Computed values

r²SCAN run on Ta3AgO8 (space group No. 72) finished: unit-cell volume = 533.3 Å³, number of formula units Z = 4
WC run on Sr2NiCu (space group P63/mmc) finished: unit-cell volume = 224.1 Å³, number of formula units Z = 2
r²SCAN run on Al2Li2Se3Te (space group No. 5) finished: unit-cell volume = 397.1 Å³, number of formula units Z = 2, volume per atom = 24.82 Å³
OFR2 run on YAl2 (space group No. 139) finished: unit-cell volume (6 atoms) = 123.4 Å³, volume per atom = 20.56 Å³